At the rev-vdW-DF2 level, perovskite lanthanum scandate shows a formation energy from the elements of -3.7 eV/atom.